First-principles data

[r²SCAN+U+rVV10] copper metasilicate in Pmma: density ρ = 3.70 g cm⁻³, E_hull (compound itself excluded from the hull) = 64 meV atom⁻¹
[PET-MAD-S 1.6 (machine-learned potential)] MgYPt2 in P4/mmm, (110) face, 4.9 Å slab: surface energy γ = 1.06 J m-2
[r²SCAN+U+rVV10] VO(SO4)·6H2O in P-1: effective mass of holes at 2° to the a-axis = 7.1 m₀
[r2SCAN meta-GGA] Mn2VGe in Fm-3m, (111) face, terminated by Mn over Ge and, on the other side, terminated by V over Mn: average surface energy = 1.76 J m-2, tensile surface stress averaged over both faces and all in-plane directions = 1.2 N/m
[HSE06 hybrid DFT] TiPd4 in I4/m (remark: without LO-TO splitting): highest phonon wavenumber at q = 0 (without LO–TO splitting) = 195 cm⁻¹
[HSE06 hybrid DFT] beta-tin monosulfide in Cmcm, (111) face, terminated by SnS over SnS, from the bulk band edges: CBM depth below vacuum = 3.98 eV [lab value: SnS (Pnma): surface electron affinity = 3.65 eV (single crystal, 300 K, XPS and IPES)]
[r2SCAN meta-GGA] ScRhPt2 in P4/mmm, +2% uniaxial strain along [100], other dimensions held: softest optical mode frequency at q = 0 (negative if unstable) = 112.6 cm⁻¹
[r²SCAN+rVV10] Na2TlHoBr6 in R3 (remark: 4f levels left out): ΔE_hull = 20 meV atom⁻¹, density ρ = 4.63 g cm⁻³, E_form (SOC) = -1.726 eV per atom
[r2SCAN meta-GGA] orthorhombic rhodium silicide: rms electron velocity at the Fermi level = 3.53 10⁵ m/s, ħω_p,a = 1.23 eV, ω_p (E ∥ b) = 3.46 eV, Drude plasma frequency for E ∥ c = 2.34 eV
[r²SCAN+U+rVV10 shifted to the HSE06 gap] WMo2Br12 in P-31m: static refractive index n(0) = 2.56, high-frequency dielectric constant ε_∞ = 6.57, real refractive index (589 nm) = 2.43, long-wavelength refractive-index anisotropy = 0.047, Δn(589 nm) = 0.198, absorption threshold for vertical transitions at α = 1 μm⁻¹ = 1.32 eV
[r²SCAN + SOC] Ag5PdF8 in I-4: μ₀M_spin = 0.06 T
[r²SCAN+SOC] SnSTe in C2, neutral Sn on the Te site (site 2 of 2), 24-atom supercell, elemental reference states (remark: doubtful: it includes the strain energy of another functional's geometry): ΔE_f = 0.18 eV
[r²SCAN shifted to the HSE06 gap] AgCrO3F in C2/m: static refractive index n(0) = 2.17, high-frequency dielectric constant ε_∞ = 4.70, real refractive index (589 nm) = 2.33, long-wavelength refractive-index anisotropy = 0.364, Δn(589 nm) = 0.461, V_d = 8.2
[r2SCAN meta-GGA] La2PdAl10 in I4/mmm: elastic stiffness C11 = 143 GPa, elastic stiffness C12 = 38.0 GPa, elastic stiffness C13 = 53.7 GPa, elastic stiffness C33 = 157 GPa, elastic stiffness C44 = 50.3 GPa, elastic stiffness C66 = 40.8 GPa
[r²SCAN+rVV10] Sr2AuPaS5 in Cmc21: formation enthalpy = -1.78 eV per atom
[DFT (PBEsol)] Ba3SSe2 in C2/c, Sb incorporated on the S sublattice, on 1 of 6 sublattice sites: M_tot per cell = 1 μ_B
[r2SCAN meta-GGA] L10 titanium aluminide: elastic stiffness C11 = 207 GPa, elastic stiffness C12 = 62.7 GPa, elastic stiffness C13 = 81.4 GPa, elastic stiffness C33 = 170 GPa, elastic stiffness C44 = 123 GPa, elastic stiffness C66 = 49.2 GPa
[r²SCAN+rVV10] Sc3CSb in Pm-3m, (310) face: surface energy γ = 1.52 J m-2
[r²SCAN+rVV10 with HSE06 band edges] Ba2GeP2 in P21/c, O on P's site, site 4e at 0.24 0.6 0.66: (+/-) thermodynamic transition level above the valence band edge = 0.50 eV, (+/-) thermodynamic transition level below the conduction band edge = 0.44 eV
[r²SCAN+rVV10] PtGe(011) (Pnma) grown on PbZrO3(011) (Pbam): d_min (film–substrate) = 1.79 Å, interfacial dipole energy = 0.58 eV
[r²SCAN+rVV10 with HSE06 band edges] Ca2Nb2O7(110) (Fd-3m)/ZrO2(110) (Pca21) heterojunction: valence band offset (film relative to the substrate) = 0.95 eV, conduction band offset (film relative to the substrate) = -1.62 eV
[HSE06 + SOC] Ni2In-type CaH2 in P63/mmc, electrons: peak relaxation-time-normalized power factor at 300 K = 12 ×10¹⁰ W/(m K² s), peak relaxation-time-normalized power factor at 600 K = 32 ×10¹⁰ W/(m K² s), peak relaxation-time-normalized power factor at 900 K = 58 ×10¹⁰ W/(m K² s)
[r2SCAN meta-GGA] PrRe4Si2 in Cmmm: (ρλ)_max (worst transport axis) = 34.2 ×10⁻¹⁶ Ω m²
[SG4] LaIn in Cmcm: softest optical mode frequency at q = 0 (negative if unstable) = 54.44 cm⁻¹
[HSE12+SOC] Rh5Zn4Al in P4/mmm: density of states within about 0.2 eV of the Fermi energy = 0.280 states/eV per atom
[r2SCAN meta-GGA] Sc6Cu5Au in Cmmm: (ρλ)_max (worst transport axis) = 13.5 ×10⁻¹⁶ Ω m²
[r2SCAN meta-GGA] ErCuP2 in Pnma: bulk modulus K = 109 GPa
[r2SCAN meta-GGA] TiIrO4 in Cmmm: shear modulus = 105 GPa, Young's modulus = 279 GPa
[r2SCAN meta-GGA] Pd5Se4 in P21/c: bulk modulus K = 110 GPa
[PBE0] Zn2GeO4 in R-3: calculated E_gap = 4.78 eV [lab value: band gap = 4.68 eV]
[r2SCAN meta-GGA] Ti3Ir2Au in P4/mmm: magnetic moment at the Au site = 0.06 μ_B
[HSE06 + SOC] CaMg3Si4O12 in C2, electron carriers: peak relaxation-time-normalized power factor at 300 K = 2.8 ×10¹⁰ W/(m K² s), peak relaxation-time-normalized power factor at 600 K = 7.8 ×10¹⁰ W/(m K² s), peak relaxation-time-normalized power factor at 900 K = 14 ×10¹⁰ W/(m K² s)